Calculations on TaTiSTe3 in P3m1, #156 with HSE06+D3(BJ) yield a conventional cell volume of 136.5 Å³ and a number of formula units Z of 1.

With r2SCAN+SOC, we obtain for Zn2LiRu in P4/mmm, #123 a cell volume V (4 atoms) of 52.63 Å³.

Calculations on Bi15ScV16O64 in I-4m2 with r²SCAN yield a unit cell volume (Z = 2) of 2717 Å³ and a volume per atom of 14.15 Å³.

Calculations on Ca3AsSb in Pm-3m with PET-OMAD-S (machine-learned potential) yield a cell volume V of 159.5 Å³ and a number of atoms in the cell of 5.

With r²SCAN, we obtain for Pb2Hf in P4/nmm, #129 a volume of the conventional unit cell (Z = 2) of 156.3 Å³.

Calculations on NaAsF6 in Fm-3m, #225 with PBEsol yield a volume of the unit cell of 533.1 Å³ and a number of atoms in the cell of 32.

With r2SCANh, we obtain for CsLiMoO4 in Cc a unit cell volume (28 atoms) of 567.6 Å³ and a volume per atom of 20.27 Å³.

Calculations on ScAgO2 in C2/m, #12 with BEEF-vdW yield a unit cell volume of 115.2 Å³ and a number of formula units Z of 2.

Calculations on Cd2Pb2SeTe3 in P3m1 with PET-OMat-S (machine-learned potential) yield a conventional cell volume (8 atoms) of 321.0 Å³.

Calculations on Au5Sc in P-62m, #189 with OFR2 yield a unit-cell volume of 105.1 Å³, a number of atoms in the cell of 6 and a volume per atom of 17.51 Å³.

Calculations on Al3Mn3O8 in C2/m, #12 with HSE06 yield a unit cell volume (Z = 2) of 282.8 Å³.

Calculations on Ni2In in Fd-3m with PBEsol yield a cell volume of 322.5 Å³ and a number of atoms in the cell of 24.